| crystal | space group | functional | conventional cell volume [Å³] | number of atoms in the cell |
|---|---|---|---|---|
| orthorhombic CdHg2Se2Te | Cmc21 | PET-OMat-S (machine-learned potential) | 780.7 | 24 |